DFT results

Crystal, Symmetry, System, Functional, Result
CaMg14Cu, Amm2, -, r2SCAN meta-GGA, average Ca Bader charge 1.19 e; average Cu Bader charge -2.77 e
CsMgCrCl6, P312, -, r2SCAN+U+rVV10, Js 0.13 T
NaNbO₂F₂, "P2₁/c, No. 14", temp. 300 K, r2SCAN meta-GGA, third-order force as a percentage of the second-order force for classical thermal displacements 17; percentage share of four-phonon interactions in the scattering of heat-conducting phonons 14; off-diagonal contribution to lattice thermal conductivity in percent 26
La4Ga3Al, Pmm2, -, r2SCAN meta-GGA, "normalized volume derivative of the magnetic moment, (V/M)(dM/dV) 0.40; bulk modulus B 47.2 GPa"
Cu4SnGeTe6, Cm, -, PET-MAD-S 1.6 (machine-learned potential), polycrystalline shear wave velocity 1.859 km s⁻¹; θD^el 204.7 K
K₂TiTe₂Se, "P-1, No. 2", -, r2SCAN+rVV10, NN Ti–Se separation 2.44 Å; NN Ti–Te separation 2.55 Å; NN K–Te separation 3.48 Å
MoH₃F₃, "R3m, No. 160", under 4 GPa, rev-vdW-DF2, mean atomic volume 8 Å³ per atom
breithauptite (NiSb), "P6₃/mmc, No. 194", -, r2SCAN meta-GGA, intraband plasma frequency Ωp 6.4 eV; Fermi-surface rms of the electron group velocity 0.82 ×10⁶ m/s; logarithmic moment ωln of the Eliashberg function 14 meV; root-mean-square phonon energy ħω_2 weighted by electron–phonon coupling 17 meV; λ⟨(ħω)²⟩ 79 meV²; phonon energy at 50% of the integrated e-ph coupling strength λ 15 meV